DFT results

Crystal & Space group & Case & Method & Remark & Result & experiment \\
\hline
(NH$_{4}$)$_{2}$MoF$_{6}$ & P$\bar{3}$m1, #164 & - & r²SCAN+U+rVV10 & - & valence band effective density of states N$_{v}$ at room temperature 8.2e+20 cm^-3; valence-band separation E$_{v1}$ − E$_{v2}$ within the VBM spin channel 0.00 eV; ΔE to VB top of opposite spin 2.99 eV & - \\
Hf4AlGeN2 & P-6m2 & - & r2SCAN meta-GGA & - & ΔH$_{f}$ -1.18 eV per atom & - \\
NaTl-type LiGa & - & conduction electrons & r²SCAN with spin–orbit coupling & The undoped crystal's own electrons and holes change the coefficient by 10 μV/K or more up to 10²¹ per cm³ at 300 K, up to 10²¹ at 600 K and up to 10²¹ at 900 K, and the second set's often at heavier doping and lower temperature too. Those values hang on the overlap, and on giving electrons and holes the same relaxation time. r2SCAN can close a real gap. HSE06 gives these bands no gap & S at carrier concentration 1e+18 cm⁻³ and T = 600 K -10 μV K⁻¹; S at carrier concentration 1e+19 cm⁻³ and T = 600 K -11 μV K⁻¹; S at carrier concentration 1e+20 cm⁻³ and T = 600 K -20 μV K⁻¹; S at carrier concentration 1e+21 cm⁻³ and T = 600 K -67 μV K⁻¹ & - \\
SrPbSe2 & P4/mmm & - & r²SCAN+rVV10 shifted to the HSE06 gap & - & refractive index perpendicular to the c axis at 589 nm 4.08; RI at 589 nm (along c) 3.99 & - \\
Ba6RhN2Br3 & C2/m & - & r²SCAN+rVV10 & - & V$_{zz}$ at the Rh nucleus -2.22 ×10²¹ V/m²; EFG asymmetry parameter η at the Rh site 0.01; V$_{zz}$ at the N nucleus 0.94 ×10²¹ V/m²; EFG asymmetry parameter η at the N site 0.02; magnitude of the N quadrupole coupling constant 0.465 MHz; highest-frequency N NQR line 0.351 MHz & - \\
BaSn$_{2}$S$_{5}$ & Pccn, #56 & - & r²SCAN+rVV10 & - & elastic shear modulus 20.9 GPa; E-modulus 53.4 GPa; Poisson's coefficient ν 0.28; theoretical density 4.39 g/cm3; bulk modulus under hydrostatic loading 37.4 GPa; A$_{U}$ 1.0 & BaSn2S5 (orthorhombic): density 4.407 g/cm³ (single crystal, X-ray diffraction) \\
BaSrH$_{3}$Br & P3m1, #156 & - & r2SCAN meta-GGA & - & electron mass m* in the basal (ab) plane 0.64 mₑ; m$_{e}$* along c 0.48 mₑ & - \\
LiCa$_{2}$RuO$_{6}$ & P2$_{1}$/c, #14 & neutral Li-site vacancy (V$_{\mathrm{Li}}$), cell size N$_{atoms}$ = 40 & r²SCAN+rVV10 & - & density of states within about 0.4 eV of the Fermi energy 0.343 states/eV per atom; spin polarisation of the electronic states near the Fermi level 64.96 %; total magnetization of the cell 2.998 μB; highest spin moment of any atom 0.465 μB & - \\
Cu$_{2}$VTe$_{3}$ & C2/m, #12 & - & r2SCAN meta-GGA & - & V$_{zz}$ at the V nucleus 1.62 ×10²¹ V/m²; EFG asymmetry parameter η at the V site 0.93; magnitude of the V quadrupole coupling constant 2.04 MHz; highest-frequency V NQR line 0.396 MHz & - \\
CrFeCoGa & F$\bar{4}$3m, #216 & at the lattice parameters of CrFeCoSi & GGA-PBEsol & doubtful & lowest optical phonon frequency at Γ (imaginary shown as negative) 226.0 cm^-1 & - \\
YbBi$_{2}$O$_{4}$Br & P4/mmm, #123 & calculated at 600 K & r2SCAN meta-GGA & - & third-order anharmonic force in classically sampled thermal configurations as a percent of the harmonic force 21; percent of heat-carrying phonon scattering due to four-phonon processes 16; wave-like tunneling share of κ$_{L}$ in percent 10 & - \\
RbPuSiS$_{4}$ & P$\bar{1}$, #2 & - & r²SCAN+rVV10 & - & ΔH$_{f}$ -1.55 eV per atom & - \\